DFT results

At the optB86b-vdW level, tetragonal Al5Rh3Ru2 (P4/mmm) (remark: doubtful: it includes the strain energy of another functional's geometry) shows a formation energy per atom of -0.9 eV/atom.